[r²SCAN] InMg4Pt15 in P4/mmm: imaginary part of the interband dielectric function at 3 eV = 11, imaginary part of the interband dielectric function at 5 eV = 5.7